Compound & Space group & Functional & Energy of mixing from LaFeCoB2 and LaFePtB2 in the I-4m2 structure [meV/atom] \\
\hline
La$_2$Fe$_2$CoPtB$_4$ & #21 & DFT-LDA & -5.987 \\